Calculated properties

Formula; Space group; Functional; Remark; Result
GaIrS3; P21/m; r2SCAN+rVV10; -; "elastic constant (C44) 9.6 GPa; elastic constant (C55) 16.8 GPa; elastic constant (C66) 43.3 GPa; elastic constant (C15) -2.0 GPa; elastic constant (C25) -1.8 GPa; elastic constant (C35) 7.3 GPa"
SrIrF6; P-1; DFT-r2SCAN; -; "elastic constant (C44) 33.9 GPa; elastic constant (C55) 28.8 GPa; elastic constant (C66) 31.3 GPa; elastic constant (C14) 4.9 GPa; elastic constant (C15) 3.7 GPa; elastic constant (C16) 4.0 GPa"
MnBaSi; P4/nmm; r2SCAN+rVV10; -; "elastic constant (C11) 89.4 GPa; elastic constant (C12) 2.2 GPa; elastic constant (C13) 20.7 GPa; elastic constant (C33) 37.6 GPa; elastic constant (C44) 18.8 GPa; elastic constant (C66) 40.1 GPa"
K3H5P4O14; C2/c; DFT-r2SCAN; -; "elastic constant (C11) 39.3 GPa; elastic constant (C12) 6.8 GPa; elastic constant (C13) 23.3 GPa; elastic constant (C22) 50.8 GPa; elastic constant (C23) 11.5 GPa; elastic constant (C33) 48.7 GPa"
AlLaTeO6; P-31c; DFT-r2SCAN; -; "elastic constant (C11) 282 GPa; elastic constant (C12) 119 GPa; elastic constant (C13) 93.3 GPa; elastic constant (C33) 203 GPa; elastic constant (C44) 62.4 GPa; elastic constant (C15) 30.1 GPa"
WYO4Br; P-1; DFT-r2SCAN; -; "elastic constant (C24) 3.3 GPa; elastic constant (C25) -0.8 GPa; elastic constant (C26) 2.3 GPa; elastic constant (C34) 4.0 GPa; elastic constant (C35) 3.5 GPa; elastic constant (C36) 0.4 GPa"
Li2Ca2P6O18·8H2O; P-1; DFT-r2SCAN; -; "elastic constant (C45) 2.8 GPa; elastic constant (C46) 0.3 GPa; elastic constant (C56) 2.8 GPa"
C24H20N6O2; P-1; r2SCAN+rVV10; -; "elastic constant (C45) -4.5 GPa; elastic constant (C46) 3.9 GPa; elastic constant (C56) -2.8 GPa"
double perovskite MoNiBa2O6; -; r2SCAN+U; -; "elastic constant (C11) 221 GPa; elastic constant (C12) 105 GPa; elastic constant (C44) 92.0 GPa"
MnYBa2S5; Cmc21; r2SCAN+rVV10; -; "elastic constant (C44) 13.6 GPa; elastic constant (C55) 37.3 GPa; elastic constant (C66) 30.5 GPa"
CuPt2Ir; Cmmm; DFT-r2SCAN; -; "elastic constant (C11) 443 GPa; elastic constant (C12) 220 GPa; elastic constant (C13) 144 GPa; elastic constant (C22) 389 GPa; elastic constant (C23) 202 GPa; elastic constant (C33) 501 GPa"
SnPdMgSc; F-43m; DFT-r2SCAN; -; "elastic constant (C11) 87.8 GPa; elastic constant (C12) 83.8 GPa; elastic constant (C44) 42.8 GPa"
Sc5Se2; C2/c; DFT-r2SCAN; -; "elastic constant (C11) 105 GPa; elastic constant (C12) 36.9 GPa; elastic constant (C13) 55.0 GPa; elastic constant (C22) 103 GPa; elastic constant (C23) 57.6 GPa; elastic constant (C33) 131 GPa"
YCoGa3Ge; I4mm; DFT-r2SCAN; -; "elastic constant (C11) 191 GPa; elastic constant (C12) 35.6 GPa; elastic constant (C13) 60.9 GPa; elastic constant (C33) 177 GPa; elastic constant (C44) 51.9 GPa; elastic constant (C66) 50.3 GPa"
Ag2InAlTe4; I-4; r2SCAN+rVV10; -; elastic constant (C16) -0.3 GPa
SrP5; P21/m; DFT-r2SCAN; -; "elastic constant (C11) 37.2 GPa; elastic constant (C12) 33.0 GPa; elastic constant (C13) 23.3 GPa; elastic constant (C22) 116 GPa; elastic constant (C23) 22.2 GPa; elastic constant (C33) 108 GPa"
ZrNb2Ga4; I4/mmm; DFT-r2SCAN; -; "elastic constant (C11) 248 GPa; elastic constant (C12) 113 GPa; elastic constant (C13) 80.6 GPa; elastic constant (C33) 253 GPa; elastic constant (C44) 73.7 GPa; elastic constant (C66) 141 GPa"
potassium cyanamide; C2/m; DFT-r2SCAN; -; elastic constant (C46) -3.2 GPa
Al2Ga5; C2/c; DFT-r2SCAN; -; "elastic constant (C11) 75.3 GPa; elastic constant (C12) 47.7 GPa; elastic constant (C13) 65.9 GPa; elastic constant (C22) 116 GPa; elastic constant (C23) 51.3 GPa; elastic constant (C33) 65.8 GPa"
WSb3(PO4)6; R3; r2SCAN+U; -; "elastic constant (C11) 80.9 GPa; elastic constant (C12) 29.4 GPa; elastic constant (C13) 54.9 GPa; elastic constant (C33) 98.8 GPa; elastic constant (C44) 42.5 GPa; elastic constant (C14) -6.3 GPa"
Al2Zn3Sr2; C2/m; DFT-r2SCAN; -; "elastic constant (C11) 81.9 GPa; elastic constant (C12) 34.1 GPa; elastic constant (C13) 14.4 GPa; elastic constant (C22) 86.8 GPa; elastic constant (C23) 38.1 GPa; elastic constant (C33) 80.5 GPa"
barium vanadium sulfide; Cmc21; DFT-r2SCAN; elastically unstable; "elastic constant (C11) 78.6 GPa; elastic constant (C12) 25.0 GPa; elastic constant (C13) 7.4 GPa; elastic constant (C22) 44.2 GPa; elastic constant (C23) 7.5 GPa; elastic constant (C33) 80.1 GPa"
Cu5Pd; C2/m; DFT-r2SCAN; -; "elastic constant (C11) 240 GPa; elastic constant (C12) 149 GPa; elastic constant (C13) 115 GPa; elastic constant (C22) 202 GPa; elastic constant (C23) 149 GPa; elastic constant (C33) 236 GPa"
Sn2NbSc3C2; P3m1; DFT-r2SCAN; -; "elastic constant (C11) 217 GPa; elastic constant (C12) 71.1 GPa; elastic constant (C13) 60.0 GPa; elastic constant (C33) 220 GPa; elastic constant (C44) 71.4 GPa; elastic constant (C14) -3.1 GPa"